Calculations on C10H16CoO10 (P-1) with r²SCAN+U+rVV10 yield a stiffness matrix element C44 of 8.4 GPa, a stiffness matrix element C55 of 27.0 GPa, a stiffness matrix element C66 of 11.5 GPa, a stiffness matrix element C14 of 6.4 GPa, a stiffness matrix element C15 of 20.8 GPa and a stiffness matrix element C16 of 8.3 GPa.

With DFT (r2SCAN), we obtain for Ca2NbPt3Si4 (P-4m2) a stiffness matrix element C11 of 176 GPa, a stiffness matrix element C12 of 101 GPa, a stiffness matrix element C13 of 111 GPa, a stiffness matrix element C33 of 195 GPa, a stiffness matrix element C44 of 50.1 GPa and a stiffness matrix element C66 of 48.6 GPa.

Calculations on RhAg2SrF8 (P2/m) with DFT (r2SCAN) yield a stiffness matrix element C46 of -2.1 GPa.

Calculations on Pt2Mg3Si4 (C2/m) with DFT (r2SCAN) yield a stiffness matrix element C46 of -19.2 GPa.

With r²SCAN+rVV10, we obtain for KHgI3·H2O (Pna2_1) a stiffness matrix element C44 of 4.6 GPa, a stiffness matrix element C55 of 7.1 GPa and a stiffness matrix element C66 of 5.0 GPa.

Calculations on NiSc6P2 (P-62m) with DFT (r2SCAN) yield a stiffness matrix element C11 of 166 GPa, a stiffness matrix element C12 of 56.1 GPa, a stiffness matrix element C13 of 63.5 GPa, a stiffness matrix element C33 of 131 GPa and a stiffness matrix element C44 of 65.6 GPa.

With r²SCAN+rVV10, we obtain for TaMnSe4 (C2/m) a stiffness matrix element C44 of 32.2 GPa, a stiffness matrix element C55 of 23.6 GPa, a stiffness matrix element C66 of 14.3 GPa, a stiffness matrix element C15 of -6.6 GPa, a stiffness matrix element C25 of -1.3 GPa and a stiffness matrix element C35 of -20.7 GPa.

Calculations on Au3Sr2Ge (Pmm2) with DFT (r2SCAN) yield a stiffness matrix element C11 of 56.6 GPa, a stiffness matrix element C12 of 36.9 GPa, a stiffness matrix element C13 of 40.9 GPa, a stiffness matrix element C22 of 131 GPa, a stiffness matrix element C23 of 58.7 GPa and a stiffness matrix element C33 of 123 GPa.